{"compound": "Mn5V4O12", "space_group": "C2/c", "method": "r2SCAN+U", "net magnetisation per formula unit [μ_B]": 3.00}
{"compound": "Zn2SbI", "space_group": "I-42d", "method": "r2SCAN+rVV10", "net magnetisation per formula unit [μ_B]": 0.00}
{"compound": "Li3UO4", "space_group": "I4/mmm", "method": "HSE06 hybrid DFT", "net magnetisation per formula unit [μ_B]": 0.00}
{"compound": "ScRu2Be", "space_group": "Fm-3m", "method": "r2SCAN meta-GGA", "net magnetisation per formula unit [μ_B]": 0.00}
{"compound": "PrRu3B2", "space_group": "P6/mmm", "method": "DFT (PBE)", "remark": "4f moments left out", "net magnetisation per formula unit [μ_B]": 0.00}
{"compound": "CsK2Mn2F7", "space_group": "I4/mmm", "method": "PBE+U", "net magnetisation per formula unit [μ_B]": 0.00}
{"compound": "Sr8Co3Ru", "space_group": "Pm-3m", "method": "r2SCAN meta-GGA", "remark": "doubtful; another spin order may be lower", "net magnetisation per formula unit [μ_B]": 5.23}
{"compound": "Co7Ni", "space_group": "P-3m1", "method": "r2SCAN meta-GGA", "net magnetisation per formula unit [μ_B]": 13.17}